Formula & Symmetry & Theory & Result \\
\hline
Cd₅Se₂Te₃ & Cm & MACE-MPA-0+D3(BJ) (machine-learned potential) & volume of the unit cell 647.7 Å³; number of formula units Z 2 \\
La₃Al₁₅Si₅O₃₇ & Cc & HSE06 hybrid DFT & conventional cell volume (240 atoms) 2443 Å³ \\
α-quartz silicon dioxide & - & MACE-MPA-0 (machine-learned potential) & cell volume (9 atoms) 120.4 Å³; volume per atom 13.37 Å³ \\
GaGe₃N₅ & C2/m & r2SCAN meta-GGA & unit cell volume (Z = 4) 465.5 Å³ \\
Nb2W2CN & I-4m2 & DFT (PBEsol) & unit-cell volume 150.9 Å³; number of atoms in the cell 12 \\
V₆PtSi & Pm3̄ & MS-B86bl & unit cell volume (8 atoms) 106.2 Å³; volume per atom 13.28 Å³ \\
AlB3PAs3 & Pm & PET-OMat-S (machine-learned potential) & unit cell volume 125.1 Å³; number of formula units Z 1 \\
LuScO2 & R-3m & r2SCAN meta-GGA & volume of the conventional unit cell (hexagonal axes) 190.3 Å³; number of formula units Z 3 \\
FeZr₄Se₈ & C2/m & r2SCAN meta-GGA & conventional cell volume (Z = 2) 610.7 Å³ \\
Hf₆Mn₃Ni₂Ir & Immm & MACE-MPA-0 (machine-learned potential) & unit cell volume (Z = 2) 388.5 Å³; volume per atom 16.19 Å³ \\
Zr2O2TeS & Cm & r2SCAN+D3(BJ) & cell volume (Z = 4) 437.2 Å³ \\
Tl₃Ce₃PaSe₈ & R3̄m & r2SCAN+rVV10 & cell volume V (hexagonal axes) 1472 Å³; number of atoms in the cell 45 \\